Calculated properties

Ba3Sr3As4P2 (P-62m) by PET-OMAD-S (machine-learned potential) → min. optical phonon freq. at Γ (imag. as negative) 75.79 cm-1, average linear thermal expansion coefficient at 300 K 13.61 ×10⁻⁶ K⁻¹, average Grüneisen parameter at 300 K 1.258, isobaric heat capacity C$_p$ at T = 300 K 293.2 J/(mol K), S at 298.15 K 490.1 J/(mol K)
YAu3 (P63/mmc) by DFT-r2SCAN → energy above the convex hull 36 meV per atom, E$_{coh}$ per atom 4.32 eV atom⁻¹, density of states at the Fermi level 0.36 per eV per atom, bare electronic specific heat coefficient γ 3.44 mJ/(mol K²), ρ 14.07 g cm⁻³, SOC-corrected formation energy -0.725 eV atom⁻¹
Ba$_2$Cu$_3$Zn (No. 69) by DFT-r2SCAN → energy above the convex hull 66 meV per atom, E$_{coh}$ per atom 2.90 eV atom⁻¹, density of states at the Fermi level 0.64 per eV per atom, bare electronic specific heat coefficient γ 9.06 mJ/(mol K²), ρ 5.76 g cm⁻³
CoV2S4 (C2/m) by PBEsol+DMFT → Sommerfeld parameter γ 16.856 mJ/(mol K²)
Co$_2$MgY$_2$ (No. 65) by DFT-r2SCAN → energy above the convex hull 4 meV per atom, E$_{coh}$ per atom 4.00 eV atom⁻¹, density of states at the Fermi level 0.65 per eV per atom, bare electronic specific heat coefficient γ 7.60 mJ/(mol K²), ρ 4.89 g cm⁻³
In5Ga7 (P1) by DFT-r2SCAN → E$_{coh}$ per atom 2.60 eV atom⁻¹, density of states at the Fermi level 0.35 per eV per atom, bare electronic specific heat coefficient γ 9.8 mJ/(mol K²), ρ 6.64 g cm⁻³
AlCa$_2$FeO$_5$ (No. 46) by r²SCAN+U → C$_V$ at 50 K 19.8 J/(mol K), C$_V$ at 100 K 68.4 J/(mol K), C$_V$ at 200 K 136.8 J/(mol K), C$_V$ at 298 K 171.9 J/(mol K), C$_V$ at 600 K 207.9 J/(mol K), C$_V$ at 1000 K 217.8 J/(mol K)
BaCrS$_2$ (No. 129) by DFT-r2SCAN → C$_V$ at 50 K 31.6 J/(mol K), C$_V$ at 100 K 62.0 J/(mol K), C$_V$ at 200 K 86.0 J/(mol K), C$_V$ at 298 K 93.2 J/(mol K), C$_V$ at 600 K 98.0 J/(mol K), C$_V$ at 1000 K 99.2 J/(mol K)
Ni5Te (P-62m) by DFT-r2SCAN → energy above the convex hull 152 meV per atom, E$_{coh}$ per atom 4.17 eV atom⁻¹, density of states at the Fermi level 0.92 per eV per atom, bare electronic specific heat coefficient γ 13.02 mJ/(mol K²), ρ 9.78 g cm⁻³, SOC-corrected formation energy 0.091 eV atom⁻¹
Y2Rh3IrGe4 (P-4m2) by DFT-r2SCAN → energy above the convex hull 1 meV per atom, E$_{coh}$ per atom 5.65 eV atom⁻¹, density of states at the Fermi level 0.45 per eV per atom, bare electronic specific heat coefficient γ 10.5 mJ/(mol K²), ρ 9.23 g cm⁻³, SOC-corrected formation energy -0.923 eV atom⁻¹
BaPd4Zn8 (I4/mmm) by DFT-r2SCAN → energy above the convex hull 91 meV per atom, E$_{coh}$ per atom 2.71 eV atom⁻¹, density of states at the Fermi level 0.39 per eV per atom, bare electronic specific heat coefficient γ 12.1 mJ/(mol K²), ρ 8.31 g cm⁻³
cubic Al$_3$Ti, +4.5% shear strain between [110] and [001] by PBEsol+DMFT → Sommerfeld parameter γ 6.044 mJ/(mol K²)